Simulation summary

According to r2SCAN+U, Ti₃Ni₃Te₂O₁₆ [Cm] has a shear modulus of 58.4 GPa, a Young's modulus of 151 GPa, a Poisson ratio of 0.29, a density of 5.02 g/cm³, a hydrostatic bulk modulus of 119 GPa and a universal anisotropy index of 0.28.
At the MACE-MPA-0 (machine-learned potential) level, the Ag-In compound AgIn₅ [P4/mmm] shows a lowest optical phonon at the zone centre (negative if imaginary) of 11.20 cm⁻¹.
According to r2SCAN+rVV10, the strontium silver plutonium chloride SrAg₂PuCl₈ [P-1] has a magnetic moment of 0.00 μB/atom.
According to r2SCAN meta-GGA, the titanium tungsten aluminum carbide Ti₄W₂Al₃C₃ [C2/c] has a bulk modulus of 180 GPa.